Simulation summary

1. Sr2InAlS5 (Cmc21): DFT-r2SCAN Fröhlich α (electrons) 1.78, electron polaron stabilization energy 53 meV, conduction-band polaron mass 0.54 m0, Fröhlich α (holes) 3.71, binding energy of the hole polaron 112 meV, h⁺ polaron eff. mass 4.3 m0
2. K$_{4}$Nb$_{2}$Si$_{8}$O$_{23}$ (P-1): DFT-r2SCAN Fröhlich α (electrons) 22.9, Fröhlich α (holes) 18.3, mean LO phonon frequency ω$_{LO}$ 54 meV
3. Ca2Ni3O8 (C2/m): r²SCAN+U Fröhlich α (electrons) 1.52, electron polaron stabilization energy 96 meV, conduction-band polaron mass 3.1 m0, mean LO phonon frequency ω$_{LO}$ 61 meV
4. MgSb$_{2}$O$_{4}$ (P4$_{2}$/mbc): DFT-r2SCAN Fröhlich α (electrons) 2.51, electron polaron stabilization energy 145 meV, conduction-band polaron mass 2.4 m0, Fröhlich α (holes) 3.11, binding energy of the hole polaron 182 meV, h⁺ polaron eff. mass 5.0 m0
5. AgPdGaO$_{4}$ (Imma): DFT-r2SCAN Fröhlich α (electrons) 0.446, electron polaron stabilization energy 23 meV, conduction-band polaron mass 0.54 m0, Fröhlich α (holes) 0.938, binding energy of the hole polaron 48 meV, h⁺ polaron eff. mass 2.7 m0
6. BaZnGaF$_{7}$ (P2$_{1}$/c): DFT-r2SCAN Fröhlich α (electrons) 4.28, electron polaron stabilization energy 186 meV, conduction-band polaron mass 1.5 m0, Fröhlich α (holes) 29.4, mean LO phonon frequency ω$_{LO}$ 41 meV
7. RhAsSe (P2$_{1}$3): DFT-r2SCAN Fröhlich α (electrons) 0.142, electron polaron stabilization energy 4.4 meV, Fröhlich α (holes) 0.117, binding energy of the hole polaron 3.7 meV, h⁺ polaron eff. mass 0.38 m0, mean LO phonon frequency ω$_{LO}$ 31 meV